At the HSE06 level, the (010) surface plane of Sr2GeSe2S2 (space group Ama2) (top layer half a plane of Sr, then S, from the bulk band edges) shows a surface ionization energy of 4.89 eV.
At the r²SCAN level, the (10-14) surface plane of LiRhF6 (space group R-3) (top layer F, then F, from the bulk band edges) shows a surface ionization energy of 8.51 eV.
At the r²SCAN+U level, the (100) surface plane of FeMoF6 (space group C2/m) shows a surface ionization energy of 7.67 eV.
At the r²SCAN+rVV10 level, the (01-1) surface plane of As2Te3O11 (space group P-1) (top layer Te3O8, then 3 O, from the bulk band edges) shows a surface ionization energy of 6.85 eV.
According to r²SCAN+rVV10, the (0001) surface plane of ScSiTe3 (space group R-3) has a surface ionization energy of 5.67 eV.
At the HSE06 level, the (101) surface plane of silver gallium telluride (AgGaTe2) (space group I-42d) (top layer Te, then Ga, from the bulk band edges) shows a surface ionization energy of 5.42 eV.
According to HSE06, the (110) surface plane of Cs4KAu5 (space group P4/mmm) (film thickness 5.9 Å) has a surface ionization energy of 3.29 eV.
At the HSE06 level, the (310) surface plane of calcium carbide (CaC2) (space group I4/mmm) (top layer CaC2, then CaC2, from the bulk band edges) shows a surface ionization energy of 6.01 eV.
At the r²SCAN level, the (0001) surface plane of SrIr2P2 (space group P3_221) (top layer P, then SrIr, from the bulk band edges) shows a surface ionization energy of 3.67 eV.
At the r²SCAN level, the (10-1) surface of HfTe2O6 (space group C2/m) shows a surface ionization energy of 5.36 eV.
According to HSE06, the (001) surface of MgHg4Te5 (space group I-4m2) (ending in half a plane of Hg over Te, Hg, Te, Hg, Te and Mg, from the bulk band edges) has a surface ionization energy of 5.19 eV.
According to r²SCAN, the (001) surface of LiBeN (space group P21/c) (4.7 Å film) has a surface ionization energy of 5.03 eV.
At the r²SCAN level, the (101) surface plane of Zr3Pd4Bi2Sb2 (space group I-42m) (top layer Pd, then ZrSb, from the bulk band edges) shows a surface ionization energy of 4.20 eV.
According to r²SCAN, the (011) surface of BaTbAgTe3 (space group Cmcm) (remark: 4f levels left out) has a surface ionization energy of 4.96 eV.
At the HSE06 level, the (101) surface of Ba2Mn2OSe2F2 (space group I4/mmm) (ending in Ba over F, from the bulk band edges) shows a surface ionization energy of 3.24 eV.
According to HSE06, the (130) surface plane of BaAgScSe2S (space group Cmcm) (top layer Ag, then BaS, from the bulk band edges) has a surface ionization energy of 4.60 eV.